Formula  Symmetry  System  Method  Remark  Result
NaScVCl6  P-31c, #163  -  r²SCAN+U  -  effective density of valence states at 300 K 2e+21 per cm³; distance to the next valence band of its spin 0.00 eV; distance to the valence top of the other spin 2.24 eV
Sc4SbN3  P63/mmc, #194  at T = 600 K  r²SCAN  metallic, and in good metals electrons carry most of the heat; the lattice part leaves out scattering by electrons, so may be too high  lattice thermal conductivity within one 100 nm grain (a) 5.6 W/(m K); lattice thermal conductivity within one 100 nm grain (b) 5.6 W/(m K); lattice thermal conductivity within one 100 nm grain (c) 1.3 W/(m K)
Pr3Pt2  R-3, #148  -  r²SCAN  -  interband ε2 (3 eV) 9.1; interband ε2 (5 eV) 7.3
Zr2Te3  P21/m, #11  -  r²SCAN+rVV10  -  elastic constant (C11) 75.9 GPa; elastic constant (C12) 23.1 GPa; elastic constant (C13) 37.1 GPa; elastic constant (C22) 85.0 GPa; elastic constant (C23) 33.8 GPa; elastic constant (C33) 91.0 GPa
YMnF7  P21/c  -  r²SCAN+U  -  elastic constant (C44) 60.3 GPa; elastic constant (C55) 51.4 GPa; elastic constant (C66) 45.8 GPa; elastic constant (C15) 19.7 GPa; elastic constant (C25) -18.2 GPa; elastic constant (C35) 1.6 GPa
TlCoInF6  C2/m  -  r²SCAN+U  -  field gradient Vzz (Tl) -15.2 ×10²¹ V/m²; field gradient's asymmetry (Tl) 0.29; field gradient Vzz (Co) 9.22 ×10²¹ V/m²; field gradient's asymmetry (Co) 0.52; quadrupole coupling size (Co) 93.7 MHz; highest NQR line (Co) 19.5 MHz
Nb3In  Cmcm, #63  -  r²SCAN  -  interband ε2 (3 eV) 22; interband ε2 (5 eV) 11
BiTiAsO5  P-1, #2  -  r²SCAN+rVV10  -  energy of formation -2.07 eV/atom
PbVF6  P-1, #2  -  HSE06  -  calculated least direct gap 3.11 eV; calculated band gap with spin-orbit coupling 2.94 eV
In0.0625Al0.9375As–ZnS0.375Se0.625 heterointerface, (110) orientation, at the in-plane lattice constant of GaAs  -  -  HSE06 + SOC  -  hole barrier from the first layer into the second 0.719 eV; calculated first layer's gap 1.90 eV; calculated second layer's gap 2.41 eV
VNi14As  P4/mmm, #123  -  r²SCAN  -  volume 10.8 Å³/atom
La3Ru2Al3  C2/m, #12  99Ru Mössbauer spectroscopy  r²SCAN  -  isomer shift against Ru metal (Ru) -0.18 mm/s; quadrupole coupling (Ru) 1.49 mm/s; field gradient Vzz (Ru) 19.2 ×10²¹ V/m²; field gradient's asymmetry (Ru) 0.70
Ti2Co3Si2  R3m  -  r²SCAN  -  states at the Fermi level per eV per atom of its element (Ti 3d) 0.47; states at the Fermi level per eV per atom of its element (Co 3d) 0.61; states at the Fermi level per eV per atom of its element (Si 3p) 0.26
LaIn(PO4)2  P-3, #147  -  r²SCAN  -  nearest neighbours (P–O) 1.53 Å; nearest neighbours (In–O) 2.13 Å; nearest neighbours (La–O) 2.65 Å
MnTiS4  P2/m, #10  -  r²SCAN+rVV10 shifted to the HSE06 gap  -  refractive index at long wavelengths 3.94; electronic permittivity 15.5; refractive index at 589 nm 3.86; birefringence at long wavelengths 1.187; birefringence at 589 nm 0.855; onset of direct absorption at 1 per μm 0.90 eV
C6H5CuN4O2S  P21/c, #14  -  r²SCAN+rVV10  -  nearest neighbours (N–H) 1.01 Å; nearest neighbours (C–H) 1.08 Å; nearest neighbours (C–N) 1.17 Å; nearest neighbours (O–N) 1.23 Å; nearest neighbours (C–C) 1.37 Å; nearest neighbours (C–S) 1.64 Å
antifluorite Mg2Ge  Fm-3m  -1% biaxial strain in the (111) plane  SevenNet-l3i5+D3(BJ) (machine-learned potential)  -  volume 21.0 Å³/atom
NbMnPd6  P4/mmm, #123  pressurized to 10 GPa  HSE06  -  density of states within about 0.2 eV of the Fermi level 0.196 states/eV per atom; spin polarisation near the Fermi level 14.07 %; shear modulus (Hill average) 102.2 GPa; Young's modulus (Hill average) 266.6 GPa; elastic constant C11 330.4 GPa; elastic constant C12 175.1 GPa
Na2HgO2  I4/mmm, #139  F dopant on an O site, at the defect's most favorable μ limit  r²SCAN with HSE06 band edges  -  formation energy with Fermi level at valence band top (charge +1) 0.05 eV; formation energy with Fermi level at valence band top (charge 0) 1.55 eV; formation energy with Fermi level at valence band top (charge -1) 3.89 eV
Cs2Te3  Cmc21, #36  -  r²SCAN  signs depend on the cell's orientation  second-harmonic coefficient (d31) -662 pm/V; second-harmonic coefficient (d33) -569 pm/V; second-harmonic coefficient (d32) -4.63 pm/V
Pd7InBi2Te2  I4/mmm, #139  -  r²SCAN  -  reflectance (450 nm) 57 %; reflectance (550 nm) 65 %; reflectance (633 nm) 68 %; reflectance (650 nm) 69 %
Cs2NaAsBr6  Fm-3m, #225  -  r²SCAN+rVV10  -  energy above hull 25 meV/atom; cohesive energy 2.87 eV/atom; density 4.22 g/cm³
caesium hexafluorosilicate  Fm-3m, #225  -  HSE06  -  calculated widest gap near the Fermi level 9.096 eV; calculated gap between filled and empty levels 9.096 eV
K2CuGaF6  C2/m  -  r²SCAN+D4  -  static permittivity 4.2
TiNi6Zn  Cmmm, #65  -  r²SCAN  -  net moment 0.20 μB/atom
Al3C  R-3m, #166  (10-11) face  r²SCAN  -  work function 3.85 eV
Y2Co3Al9  Cmcm  -  r²SCAN  -  shear modulus 85 GPa; Young's modulus 206 GPa
YZr2Sn  Cmcm, #63  -  r²SCAN  -  net moment 0.00 μB/atom
ZrFe2CP  Cmcm, #63  -  r²SCAN  -  resistivity times mean free path along worst axis 30.3 ×10⁻¹⁶ Ω m²
RuOs2O6  Pbcn, #60  -  PBEsol+DMFT at 600 K  -  magnetic ions' share of the states at the poorer edge of the gap by DMFT, taken as 0 if there is no gap or a wide band sets it 0.00 %; quasiparticle weight by DMFT 0.92
NaSb3O4Br2  Amm2, #38  -  PBEsol  -  volume 17.7 Å³/atom
2H-MoSeS  P63mc  Nb on Mo's site, in the growth that favours it most  r²SCAN+rVV10 with HSE06 band edges  -  formation energy with Fermi level at valence band top (charge 0) 0.37 eV; formation energy with Fermi level at valence band top (charge -1) 0.45 eV